With DFT-r2SCAN, we obtain for the (101) Mn2HoGe2 surface (I4/mmm) (outermost layer Ge, subsurface Mn) a tensile surface stress averaged over directions of 1.2 N/m.